Bi2SiN2O2 (P-3m1)
functional: vdW-DF-C09
volume of the conventional unit cell (Z = 1): 120.3 Å³

V<sub>3</sub>As<sub>2</sub>O<sub>8</sub> (P-1)
functional: PBE+U
volume of the conventional unit cell (13 atoms): 156.9 Å³
volume per atom: 12.07 Å³

ordered Ge<sub>0.25</sub>Si<sub>0.75</sub> (P3m1)
functional: MACE-MPA-0 (machine-learned potential)
volume of the conventional unit cell: 84.78 Å³
number of atoms in the cell: 4

LiCa3CoO6 (R-3c)
functional: r²SCAN
volume of the conventional unit cell (hexagonal axes, 66 atoms): 735.9 Å³

Zr<sub>2</sub>GaLiO<sub>6</sub> (P4/mmm)
functional: PBE
volume of the conventional unit cell: 139.7 Å³
number of formula units Z: 1

BaRa<sub>2</sub>Na<sub>3</sub>P<sub>3</sub> (P6<sub>3</sub>/mcm)
functional: r²SCAN+rVV10
volume of the conventional unit cell (18 atoms): 530.3 Å³
volume per atom: 29.46 Å³

Tl<sub>2</sub>Zr<sub>3</sub>B<sub>4</sub> (C2/m)
functional: r²SCAN
volume of the conventional unit cell (18 atoms): 265.7 Å³

In<sub>4</sub>MgSc (P4/mmm)
functional: PBE
volume of the conventional unit cell (Z = 2): 280.4 Å³

InCu<sub>2</sub>Se<sub>2</sub>S (Cc)
functional: HSE06
volume of the conventional unit cell (Z = 4): 530.9 Å³

MgY<sub>3</sub>Ba<sub>3</sub>Se<sub>8</sub> (R-3m)
functional: r²SCAN+rVV10
volume of the conventional unit cell (hexagonal axes, 45 atoms): 1344 Å³

ZrHf<sub>2</sub>Se<sub>6</sub> (P-31m)
functional: r²SCAN
volume of the conventional unit cell (Z = 1): 240.0 Å³
volume per atom: 26.67 Å³

Fe2Pt3Ni2 (R3m)
functional: EAM (force field)
volume of the conventional unit cell (hexagonal axes): 267.6 Å³
number of atoms in the cell: 21

GaSn<sub>2</sub>Zr (I4/mmm)
functional: HSE06
volume of the conventional unit cell (8 atoms): 172.1 Å³
volume per atom: 21.52 Å³

ZnCd<sub>5</sub>S<sub>5</sub>Se (Cm)
functional: PET-OMat-S+D3(BJ) (machine-learned potential)
volume of the conventional unit cell: 593.3 Å³
number of atoms in the cell: 24
volume per atom: 24.72 Å³

Ru<sub>3</sub>MoSi<sub>2</sub> (P4/mmm)
functional: PET-OMAD-S (machine-learned potential)
volume of the conventional unit cell (6 atoms): 77.62 Å³

GaPSe<sub>3</sub> (R-3)
functional: HSE06+D3
volume of the conventional unit cell (hexagonal axes): 747.3 Å³
number of formula units Z: 6
volume per atom: 24.91 Å³

ZrK<sub>2</sub>Cl<sub>4</sub>Br<sub>2</sub> (I4/m)
functional: PBEsol
volume of the conventional unit cell: 528.0 Å³
number of formula units Z: 2
volume per atom: 29.33 Å³

WZr<sub>2</sub>Ge<sub>2</sub> (P4/mbm)
functional: LDA+SOC
volume of the conventional unit cell (Z = 2): 170.1 Å³

magnesium scandium selenide (P6<sub>1</sub>22)
functional: r²SCAN
volume of the conventional unit cell (Z = 6): 977.8 Å³

Ru<sub>2</sub>Si (P-62m)
functional: AM05
volume of the conventional unit cell (9 atoms): 118.5 Å³

KLaNb2O6 (P4/mmm)
functional: SevenNet-l3i5 (machine-learned potential)
volume of the conventional unit cell (Z = 1): 136.3 Å³

cubic perovskite lanthanum aluminate
functional: LDA+U
volume of the conventional unit cell: 52.63 Å³
number of formula units Z: 1

tantalum (Im-3m)
functional: PBEsol
volume of the conventional unit cell: 35.33 Å³
number of atoms in the cell: 2

Ta2CrMn2Co (C2/m)
functional: PBEsol
volume of the conventional unit cell: 152.7 Å³
number of atoms in the cell: 12